DFT results

According to r2SCAN+rVV10, Pbcn V2C(010) on C2/m Nb2Se(100), fit 2 has a work of separation per unit area of 2.89 J m⁻², a shortest film–substrate distance of 2.10 Å and an interfacial contact potential of -0.372 eV. At the r2SCAN+rVV10 level, R-3m Ba3Nb2O8(0001) on 4H SiC(10-10), fit 3 shows a work of separation per unit area of 1.17 J m⁻², a shortest film–substrate distance of 1.74 Å and an interface dipole of -3.94 eV. According to r2SCAN+rVV10, F-43m InP(110) on F-43m InAs(110), fit 2 has a work of separation per unit interface area of 0.87 J m⁻², a shortest cross-interface distance d_min of 2.36 Å and an interface dipole of 0.11 eV. At the r2SCAN+rVV10 level, bilayer Nb2CuSe4 (remark: this method failed a lab check: work of separation) shows a separation energy per unit area of 0.401 J m⁻². According to r2SCAN+rVV10, In(101) (I4/mmm)/Ir₂P(100) (Fm3̄m), coincidence cell 3 has a work of separation per unit area of 3.62 J m⁻², a shortest film–substrate distance of 2.68 Å and an interfacial contact potential of -1.08 eV. At the r2SCAN+rVV10 level, Ag₂O₃(110) (Fdd2)/InSe(0001) (P6₃/mmc) shows a work of separation per unit area of 1.12 J m⁻², a shortest film–substrate distance of 1.75 Å and an interface dipole of 1.93 eV. At the r2SCAN+rVV10 level, YCu₅(101̄0) (P6/mmm)/Ru(101̄1) (P6₃/mmc) shows a work of separation per unit area of 3.94 J m⁻², a shortest film–substrate distance of 2.43 Å and an interfacial contact potential of -1.63 eV. According to r2SCAN+rVV10, AlN(101̄0) (P6₃mc)/SrO₂(001) (I4/mmm) has a work of separation per unit area of 1.20 J m⁻², a shortest film–substrate distance of 1.93 Å and an interface dipole of 1.89 eV. At the r2SCAN+rVV10 level, Sn(101) (I4₁/amd)/CrB(010) (Cmcm), coincidence cell 2 shows a work of separation per unit area of 3.07 J m⁻², a shortest film–substrate distance of 2.59 Å and an interfacial contact potential of 0.200 eV. According to r2SCAN+rVV10, CdSe(101̄0) (P6₃mc)/InP(111)B (F4̄3m) has a work of separation per unit area of 0.993 J m⁻², a shortest film–substrate distance of 2.48 Å and an interface dipole of 0.816 eV. According to r2SCAN+rVV10, CuAlSe₂(101) (I4̄2d)/ZnSnP₂(101) (I4̄2d), coincidence cell 2 has a work of separation per unit interface area of 1.13 J m⁻² and a shortest cross-interface distance d_min of 2.17 Å. According to r2SCAN+rVV10, Zr₃Al₃C₅(0001) (P6₃/mmc)/CrN(100) (Fm3̄m) (remark: this method failed a lab check: work of separation) has a work of separation per unit area of 2.72 J m⁻². At the r2SCAN+rVV10 level, P-3m1 CaCd2As2(10-11) on I4/mmm Ca4P2O(101) shows a work of separation per unit area of 1.44 J m⁻², a shortest film–substrate distance of 2.33 Å and an interface dipole of 1.97 eV. According to r2SCAN+rVV10, Cd(0001) (P6₃/mmc)/NdZn(111) (Pm3̄m) has a work of separation per unit area of 1.86 J m⁻², a shortest film–substrate distance of 2.94 Å and an interfacial contact potential of 1.30 eV. At the r2SCAN+rVV10 level, Pm-3m MgPd(100) on Pm-3n V3Sb(100) shows a work of separation per unit area of 3.37 J m⁻², a shortest film–substrate distance of 2.40 Å and an interfacial contact potential of 1.10 eV. At the r2SCAN+rVV10 level, Pnma Ir2Si(001) on R3m Sb2TeSe2(0001) (remark: this method failed a lab check: work of separation) shows a work of separation per unit area of 1.19 J m⁻². According to r2SCAN+rVV10, Sr₃SnO(111) (Pm3̄m)/MnPt(110) (P4/mmm) has a work of separation per unit area of 2.39 J m⁻², a shortest film–substrate distance of 2.70 Å and an interfacial contact potential of -1.58 eV. According to r2SCAN+rVV10, I4/mcm Fe2B(001) on P-3m1 MgI2(0001) (remark: this method failed a lab check: work of separation) has a work of separation per unit area of 0.28 J m⁻². According to r2SCAN+rVV10, MgSiAs₂(101) (I4̄2d)/TiCoSb(110) (F4̄3m) has a work of separation per unit area of 1.72 J m⁻², a shortest film–substrate distance of 2.26 Å and an interface dipole of -0.25 eV. According to r2SCAN+rVV10, Nd(0001) (P6₃/mmc)/RbTmO₂(0001) (R3̄m) (remark: this method failed a lab check: work of separation) has a work of separation per unit area of 0.22 J m⁻². At the r2SCAN+rVV10 level, K₂Se(111) (Fm3̄m)/La₂O₃(0001) (P3̄m1) shows a work of separation per unit area of 0.26 J m⁻², a shortest film–substrate distance of 2.69 Å and an interface dipole of -1.08 eV. At the r2SCAN+rVV10 level, P4/nmm LiOH(001) on P4/nmm BiOF(001) shows a work of separation per unit area of 0.365 J m⁻², a shortest film–substrate distance of 1.73 Å and an interface dipole of -0.633 eV. According to r2SCAN+rVV10, LaB₆(111) (Pm3̄m)/Al(111) (Fm3̄m) has a work of separation per unit area of 1.37 J m⁻², a shortest film–substrate distance of 2.26 Å and an interfacial contact potential of -0.23 eV. At the r2SCAN+rVV10 level, Fm-3m Ir(111) on P6/mmm HfB2(0001) shows a work of separation per unit area of 6.39 J m⁻², a shortest film–substrate distance of 2.58 Å and an interfacial contact potential of 0.816 eV. According to r2SCAN+rVV10, ZrN(100) (Fm3̄m)/ZrRu(100) (Pm3̄m), coincidence cell 2 has a work of separation per unit area of 3.22 J m⁻², a shortest film–substrate distance of 2.16 Å and an interfacial contact potential of -1.88 eV. At the r2SCAN+rVV10 level, TiN(001) on an orthorhombic perovskite-structured LaScO₃(100) substrate (remark: this method failed a lab check: a work of adhesion's change between two substrates) shows an interface separation energy of 1.06 J m⁻², a work of adhesion (lesser of the work of separation and twice the metal surface energy) of 1.06 J m⁻² and a Young contact angle θY of 114 °. According to r2SCAN+rVV10, AlP(110) (F4̄3m)/GdNbO₄(010) (C2/c) has a work of separation per unit area of 0.93 J m⁻², a shortest film–substrate distance of 1.82 Å and an interface dipole of 1.25 eV. According to r2SCAN+rVV10, P3221 SiO2(01-11) on Aea2 Si2CN4(100) has a work of separation per unit area of 2.53 J m⁻², a shortest film–substrate distance of 1.61 Å and an interface dipole of -0.477 eV. At the r2SCAN+rVV10 level, RbDyO₂(101̄1) (R3̄m)/AgInS₂(110) (I4̄2d) shows a work of separation per unit area of 1.08 J m⁻², a shortest film–substrate distance of 2.03 Å and an interface dipole of -3.26 eV. At the r2SCAN+rVV10 level, Pd₂Si(0001) (P6̄2m)/GaSe(0001) (P6₃/mmc) (remark: this method failed a lab check: work of separation) shows a work of separation per unit area of 0.83 J m⁻². At the r2SCAN+rVV10 level, Fm-3m Cu(100) on Fm-3m SrTe(100), fit 2 (remark: this method failed a lab check: work of separation) shows a work of separation per unit area of 1.01 J m⁻². At the r2SCAN+rVV10 level, TiAl(110) (P4/mmm)/Te(101̄0) (P3₁21) (remark: this method failed a lab check: work of separation) shows a work of separation per unit area of 2.21 J m⁻².